When Ga3La on amorphous SiO2 is calculated with DFT (r2SCAN) (remark: a learned potential made the glass), the effective work function is 3.38 eV, the work function of the parted electrode is 2.58 eV and the unrelaxed work of separation is 1.36 J/m². When Ag7MgF12 [R-3] is calculated with DFT (r2SCAN), the electrons per atom (filled shells, Ag 4d) is 9.6, the band centre from the Fermi level (filled shells, Ag 4d) is -2.18 eV, the electrons per atom (filled shells, F 2p) is 5.7 and the band centre from the Fermi level (filled shells, F 2p) is -4.06 eV.